Simulation summary

| compound | space group | functional | result |
|---|---|---|---|
| Ga2GeBr8 | C2/m | HSE06 hybrid DFT | calculated minimum direct band gap 3.80 eV |
| C12H18O4 | Cc | HSE06 hybrid DFT | calculated minimum direct band gap 4.73 eV; calculated band gap with SOC 4.73 eV |
| Ba3Al4O9 | P-1 | r2SCAN meta-GGA | calculated minimum direct band gap 4.51 eV |
| Nb3VO10 | P-4 | HSE06 hybrid DFT | calculated minimum direct band gap 3.56 eV |